Computed values

Formula  Symmetry  Method  Result
kesterite Cu₂CdSnSe₄  -  PBEsol+D3(BJ)  cell volume (Z = 2) 382.7 Å³
monoclinic PtPdCu₂  C2/m, #12  SevenNet-l3i5 (machine-learned potential)  cell volume (Z = 2) 111.1 Å³
orthorhombic KCu₂TaSe₄  Ama2, #40  PBE  cell volume (Z = 4) 872.0 Å³
cubic HfIrSn  F4̄3m, #216  LDA  cell volume 244.0 Å³; number of formula units Z 4; volume per atom 20.33 Å³
orthorhombic HfZr₂SiO₈  Immm, #71  r2SCAN  cell volume (Z = 2) 274.1 Å³
anatase HfO₂  I4₁/amd, #141  PET-OMat-S (machine-learned potential)  cell volume (Z = 4) 169.7 Å³; volume per atom 14.15 Å³
tetragonal Mo₄GaB₄  P4̄m2, #115  r2SCAN  cell volume 193.0 Å³; number of atoms in the cell 18
hexagonal BaInNH₂  P6̄m2, #187  rev-vdW-DF2  cell volume (5 atoms) 110.1 Å³
HfPt2  I4/mmm  SevenNet-0 (machine-learned potential)  cell volume (Z = 2) 103.5 Å³
orthorhombic Ti₂V₂CN₃  Imm2, #44  r2SCAN  cell volume 146.7 Å³; number of formula units Z 2
B2 CoAl  Pm-3m  PBE  cell volume 23.20 Å³; number of atoms in the cell 2
orthorhombic Ni₅Al₃  Cmmm, #65  r2SCAN  cell volume (16 atoms) 181.2 Å³
Sn4S5Te2Se  Cm  PBEsol  cell volume 620.9 Å³; number of formula units Z 2
monoclinic In₄TeS₃  Pm, #6  PET-MAD-S 1.6 (machine-learned potential)  cell volume 215.5 Å³; number of formula units Z 1
triclinic CaAl₃BO₇  P1̄, #2  HSE06  cell volume (24 atoms) 273.8 Å³
LiVO(PO4)  Cmme  r2SCAN  cell volume (Z = 4) 349.1 Å³; volume per atom 10.91 Å³